DFT results

Q: What does r2SCAN+rVV10 give for MnGeS3 in C2/c?
A: The unit-cell volume is 812.4 Å³, the number of atoms in the cell is 40 and the volume per atom is 20.31 Å³.

Q: What does vdW-DF-cx give for PtZn in #59?
A: The unit cell volume is 57.23 Å³ and the number of atoms in the cell is 4.

Q: What does r2SCAN+rVV10 give for Li3TiS3I in Pm?
A: The conventional cell volume is 153.4 Å³, the number of atoms in the cell is 8 and the volume per atom is 19.18 Å³.

Q: What does hybrid DFT (HSE06) give for Cr$_{5}$Cu in #10?
A: The unit cell volume is 67.40 Å³ and the number of atoms in the cell is 6.

Q: What does DFT (LDA) give for InPt$_{3}$ in #194?
A: The cell volume V (Z = 2) is 126.1 Å³.

Q: What does DFT (PBEsol) give for AlAs$_{8}$Ga$_{5}$In$_{2}$ in #156?
A: The conventional cell volume (16 atoms) is 384.7 Å³.

Q: What does PET-OMat-S (machine-learned potential) give for Sc4BiTeS2 in Pmmm?
A: The unit-cell volume is 180.4 Å³ and the number of formula units Z is 1.

Task: estimate the MACE-MPA-0 (machine-learned potential) result for Rb2PbO3 in Cmcm.
Answer: volume of the conventional unit cell (Z = 4) 511.5 Å³

Q: What does DFT (LDA) give for HgNiSn$_{2}$Y in #119?
A: The conventional cell volume is 210.2 Å³, the number of atoms in the cell is 10 and the volume per atom is 21.02 Å³.

Task: estimate the hybrid DFT (HSE06) result for Cu$_{2}$YZr in #225 (remark: doubtful).
Answer: volume of the unit cell 309.3 Å³, number of formula units Z 4 and volume per atom 19.33 Å³

Task: estimate the DFT (PBEsol) result for CaF$_{3}$K in #221.
Answer: volume of the unit cell 85.36 Å³ and number of formula units Z 1

Q: What does PET-OMAD-S (machine-learned potential) give for H$_{4}$La$_{4}$S$_{2}$SeTe in #12?
A: The cell volume (Z = 2) is 455.3 Å³.

Q: What does DFT (LDA) give for antiperovskite CSc$_{3}$Tl?
A: The unit cell volume is 88.78 Å³ and the number of atoms in the cell is 5.

Q: What does MACE-MPA-0 (machine-learned potential) give for In$_{3}$Te$_{4}$ in #227?
A: The unit cell volume is 1949 Å³, the number of atoms in the cell is 56 and the volume per atom is 34.81 Å³.

Q: What does DFT (LDA) give for O$_{3}$PbZn$_{2}$ in #71?
A: The cell volume V (12 atoms) is 144.7 Å³.

Q: What does rev-vdW-DF2 give for S$_{2}$Se$_{2}$SnV in #6?
A: The cell volume V (6 atoms) is 131.6 Å³.